- CsK3Mg4F12 [No. 63]: r2SCAN meta-GGA magnetic moment per formula unit 0.00 μB
- CoNi4Al5 [No. 83]: vdW-DF-cx magnetic moment per formula unit 0.00 μB
- Y3AlI3 [P-31m]: r2SCAN meta-GGA magnetic moment per formula unit 0.00 μB
- Bi2O2BrCl3 [P21/m]: r2SCAN+rVV10 magnetic moment per formula unit 0.00 μB
- ZnTi3N2 [No. 194]: r2SCAN meta-GGA magnetic moment per formula unit 0.00 μB
- MgHf2S4 [Fd-3m]: r2SCAN meta-GGA magnetic moment per formula unit 0.00 μB
- ThZrN2S [P3m1]: r2SCAN meta-GGA magnetic moment per formula unit 0.00 μB
- Ba2OsO5(OH) [No. 8]: r2SCAN meta-GGA magnetic moment per formula unit 0.00 μB
- TaMo2N3 [No. 12]: r2SCAN meta-GGA magnetic moment per formula unit 0.00 μB
- Li2ZnI4 [No. 82]: r2SCANh magnetic moment per formula unit 0.00 μB
- Pb2VO4 [No. 139]: PBEsol+SOC (remark: other calculations of this phase find no net moment) magnetic moment per formula unit 0.97 μB
- SmPdAu3 [Cm]: r2SCAN meta-GGA (remark: 4f moments left out) magnetic moment per formula unit 0.00 μB